DFT results

We ran r²SCAN+rVV10 on Cr3Si(110) [Pm-3n] on MoO3(100) [Pnma] (remark: this method failed a lab check: work of separation) and found that its work of separation is 2.73 J/m².
When I4/mmm Ca4Sb2O(001) on F-43m GaN(110) is calculated with r²SCAN+rVV10, the work of separation is 1.60 J/m², the shortest distance across is 2.30 Å and the interface dipole is -0.78 eV.
When CaF2(110) [Fm-3m] on AgGaS2(110) [I-42d] is calculated with r²SCAN+rVV10, the work of separation is 0.661 J/m², the shortest distance across is 1.86 Å and the interface dipole is -2.13 eV.
We ran r²SCAN+rVV10 on P63/mmc V2AlC(0001) on Fm-3m ZrC(100) and found that its work of separation is 3.74 J/m², its shortest distance across is 2.08 Å and its contact potential is 0.72 eV.
When MoTe2(001) [P21/m] on Cu(110) [Fm-3m], fit 4 is calculated with r²SCAN+rVV10, the work of separation is 1.28 J/m², the shortest distance across is 2.43 Å and the contact potential is 0.260 eV.
We ran r²SCAN+rVV10 on LaCuO2(01-12) [R-3m] on AlN(10-10) [P63mc] and found that its work of separation is 1.57 J/m², its shortest distance across is 1.79 Å and its interface dipole is -1.33 eV.
When TiB2(10-11) [P6/mmm] on MoN(10-11) [P63mc] is calculated with r²SCAN+rVV10, the work of separation is 3.44 J/m², the shortest distance across is 1.53 Å and the contact potential is 0.71 eV.
When MgO(100) [Fm-3m] on Ba3P4(110) [Fdd2] is calculated with r²SCAN+rVV10, the work of separation is 0.452 J/m², the shortest distance across is 2.77 Å and the interface dipole is 0.0207 eV.
When the interface between Ag(111) and C(110) (diamond type) is calculated with r²SCAN+rVV10 (remark: this method failed its lab check), the work of separation is 1.98 J/m², the work of adhesion (at most twice the metal's surface energy) is 1.98 J/m² and the contact angle is 53 degrees. Experiment gives Ag on C (graphite) a work of adhesion of 0.25 J/m² (1273 K, liquid metal, contact angle).
When In(001) [I4/mmm] on Ta2Se3(10-1) [P21/m] is calculated with r²SCAN+rVV10, the work of separation is 0.573 J/m², the shortest distance across is 3.08 Å and the contact potential is -0.581 eV.
When Fm-3m LiCl(100) on P-1 Ca2V2O7(101) is calculated with r²SCAN+rVV10, the work of separation is 0.425 J/m², the shortest distance across is 1.89 Å and the interface dipole is 0.00692 eV.
We ran r²SCAN+rVV10 on Fm-3m SrF2(111) on C2/m Y2Si2O7(110) and found that its work of separation is 1.02 J/m², its shortest distance across is 2.22 Å and its interface dipole is -0.570 eV.
When Zr(0001) [P63/mmc] on BaMg2As2(0001) [P-3m1] is calculated with r²SCAN+rVV10 (remark: this method failed a lab check: work of separation), the work of separation is 1.67 J/m².
We ran r²SCAN+rVV10 on LaRh(010) [Cmcm] on La2BiO2(101) [I4/mmm] and found that its work of separation is 1.38 J/m², its shortest distance across is 2.46 Å and its contact potential is -0.333 eV.
When P2/c ScTaO4(110) on Pnma GdAlO3(100) is calculated with r²SCAN+rVV10, the work of separation is 1.74 J/m², the shortest distance across is 2.12 Å and the interface dipole is 0.904 eV.
When Fd-3m CoCr2O4(111) on P63/mmc WSe2(0001) is calculated with r²SCAN+rVV10, the work of separation is 0.313 J/m², the shortest distance across is 2.65 Å and the interface dipole is 0.498 eV.
When NbIr(101) [P4/mmm] on ZrN(100) [Fm-3m] is calculated with r²SCAN+rVV10, the work of separation is 2.58 J/m², the shortest distance across is 2.21 Å and the contact potential is 2.10 eV.
When AlP(110) [F-43m] on Bi2Sn2O7(110) [Fd-3m] is calculated with r²SCAN+rVV10, the work of separation is 1.43 J/m², the shortest distance across is 1.71 Å and the interface dipole is 0.763 eV.
We ran r²SCAN+rVV10 on InGeTe3 (2L) (remark: this method failed a lab check: work of separation) and found that its work of separation is 0.262 J/m².
When the interface between Tl(0001) and TiAl-ended antiperovskite-type Ti3AlN(001) is calculated with r²SCAN+rVV10, the work of separation is 1.57 J/m², the work of adhesion (at most twice the metal's surface energy) is 0.94 J/m², the contact angle is 0 degrees and the spacing is 2.41 Å.
We ran r²SCAN+rVV10 on Ba2ZnO3(001) [C2/c] on GaAs(100) [F-43m] and found that its work of separation is 1.12 J/m², its shortest distance across is 1.85 Å and its interface dipole is -2.19 eV.
We ran r²SCAN+rVV10 on MoS2(0001) [R3m] on InAs(111)A [F-43m] and found that its work of separation is 0.36 J/m², its shortest distance across is 3.20 Å and its interface dipole is 0.51 eV.
When RbNdSe2(10-14) [R-3m] on HfSiO4(101) [I41/amd] is calculated with r²SCAN+rVV10, the work of separation is 1.03 J/m², the shortest distance across is 2.34 Å and the interface dipole is 0.676 eV.
We ran r²SCAN+rVV10 on Fd-3m Si(110) on Pbca ZnSb(100) and found that its work of separation is 1.56 J/m², its shortest distance across is 2.34 Å and its interface dipole is 0.535 eV.